{"formula": "TaVNi6", "sg": "Cmmm, #65", "xc": "HSEsol", "cell volume V (Z = 2) [Å³]": 177.1}
{"formula": "cubic MnZrF6", "xc": "GGA-PBEsol", "cell volume V (Z = 4) [Å³]": 553.5}